Calculated properties

Na2CaCu2Ge2Se6 (space group C2, No. 5) by r2SCAN+rVV10 => volume of the unit cell 626.1 Å³, number of atoms in the cell 26
CdZnSnO4 (space group Imma, No. 74) by PBEsol => unit cell volume 359.0 Å³, number of atoms in the cell 28, volume per atom 12.82 Å³